At the r2SCAN with HSE06 band edges level, Be replacing B (Be_B) in Tb3WO6(BO3) (P6_3) (in the growth limit that most favours this defect) shows an E_form (EF at midgap) of 1.03 eV.
At the r2SCAN+rVV10 level, Cs3LaPm2Te6 (C2/m) (remark: 4f levels left out) shows a formation energy relative to the convex hull of 1 meV atom⁻¹, a D_calc of 5.33 g/cc and a formation energy per atom including spin-orbit coupling of -1.696 eV per atom.
According to r2SCAN with spin–orbit coupling, wurtzite InAs (remark: The undoped crystal's own electrons and holes change the coefficient by 10 μV/K or more up to 10¹⁸ per cm³ at 300 K, up to 10¹⁹ at 600 K and up to 10¹⁹ at 900 K, and the second set's often at heavier doping and lower temperature too. Those values, of which some even have their sign reversed, hang on the gap, and on giving electrons and holes the same relaxation time. r2SCAN usually makes a gap too narrow. HSE06 gives these bands a gap of 0.36 eV) has a ratio of electrical conductivity to relaxation time at 300 K without doping of 0.089 ×10¹⁸ per Ω m s, a ratio of electrical conductivity to relaxation time at 600 K without doping of 0.55 ×10¹⁸ per Ω m s and a ratio of electrical conductivity to relaxation time at 900 K without doping of 1.3 ×10¹⁸ per Ω m s.
At the DFT (r2SCAN) level, Hf3Mo3As2P (P-62m) shows a DOS at the Fermi level of 0.34 per eV per atom.
According to RPA+ on HSE06's orbitals, a neutral O vacancy in CaO (rock-salt, charge 0) (remark: this method missed its lab check) has a formation energy with respect to 1/2 O2 in the gas phase of 7.29 eV.
At the rev-vdW-DF2 level, AuS (C2/m) shows an atomic volume of 21.7 Å3/atom.
At the DFT (r2SCAN) level, Hf15Re9Ir8 (F-43m) shows a net magnetization of 0.04 μB/atom.
According to DFT (r2SCAN), dilute-limit Si incorporation in SrCo2Al9 (P6/mmm) (remark: it replaces Al) has a solution energy referenced to the solute chemical potential at saturation of 0.04 eV and a relaxation volume ΔV_rel of -4.4 Å³ per solute atom.
At the DFT (r2SCAN) level, Sc3Sn (I4/mmm) shows an interband part of Im ε(ω) at a photon energy of 3 eV of 9.6 and an interband part of Im ε(ω) at a photon energy of 5 eV of 9.4.
At the DFT (r2SCAN) level, PbZn2SeTe2 (Cm) (cell parameters taken from PbCd2SeTe2) shows an εs of 14.6.
According to r2SCAN+U, Fe2Cr(PO4)3 (R-3c) has an EFG tensor eigenvalue Vzz for Fe of 2.37 ×10²¹ V/m², a Fe quadrupolar asymmetry parameter ηQ of 0.00, an EFG tensor eigenvalue Vzz for Cr of -1.00 ×10²¹ V/m², a Cr quadrupolar asymmetry parameter ηQ of 0.00, a magnitude of e²qQ/h at the Cr site of 3.63 MHz and a max. NQR freq. (Cr) of 1.82 MHz.
According to r2SCAN+U, CsCr2ThO8 (P-1) has a mh* (13° from a*) of 18 m₀ and a mh at 8° to [001] of 39 m₀.